First-principles data

Formula	Symmetry	Case	Theory	Result
AlGaZn$_{2}$	C2/m, No. 12	-	optB88-vdW	density of electronic states g(E) within roughly 0.4 eV on either side of the Fermi level 0.315 states/eV per atom
Au8Al2Bi	C2/m	-	DFT-r2SCAN	small-sphere absorption in water over the 400–700 nm range 13 μm²/μm³; small-sphere absorption in water over the 700–1350 nm range 2.7 μm²/μm³
AgLa$_{3}$Si$_{2}$	Pnma, No. 62	-	DFT-r2SCAN	atomic volume 27.6 Å^3/atom
PdRhTiZn	F$\bar{4}$3m, No. 216	-	DFT-r2SCAN	atomic volume 14.3 Å^3/atom
isokite (CaFMgO$_{4}$P)	-	-	DFT-r2SCAN	vibrational free energy F$_{vib}$ at T = 50 K 83 meV/atom; vibrational free energy F$_{vib}$ at T = 100 K 81 meV/atom; vibrational free energy F$_{vib}$ at T = 200 K 74 meV/atom; vibrational free energy F$_{vib}$ at T = 298 K 59 meV/atom; vibrational free energy F$_{vib}$ at T = 600 K -17 meV/atom; vibrational free energy F$_{vib}$ at T = 1000 K -172 meV/atom
C$_{9}$H$_{13}$FN$_{6}$O$_{3}$	P$\bar{1}$, No. 2	-	r2SCAN+rVV10	N 2p orbital occupancy per atom 3.8; occupied N 2p band centre relative to the VBM -5.28 eV; F 2p orbital occupancy per atom 5.2; occupied F 2p band centre relative to the VBM -6.41 eV
Bi$_{3}$Nb$_{2}$Ta	I4$_{1}$md, No. 109	-	DFT-r2SCAN	density 11.99 g/cm³; mean nearest-neighbor separation 2.871 Å; unit cell dimension a 3.829 Å; lattice constant c 37.55 Å; ⟨d⟩ from the Bi site to its 6 NNs 2.879 Å
Au$_{2}$HfPd$_{2}$	C2/m, No. 12	-	DFT-r2SCAN	bulk modulus B 176 GPa
PSiSn	Cmcm, No. 63	-	r2SCAN+rVV10	atomic volume 22.7 Å^3/atom
NiGaAlO4	Imma	-	DFT-HSE06	computed band gap 3.80 eV
Cu3CrS4	P-43m	at 300 K	DFT-r2SCAN	cutoff frequency for 50% of the phonon heat transport in 100 nm grains 51 cm^-1; cutoff frequency for 90% of the phonon heat transport in 100 nm grains 85 cm^-1
Cd$_{3}$Zn$_{8}$	C2/m, No. 12	-	DFT-PBEsol	atomic volume 16.5 Å^3/atom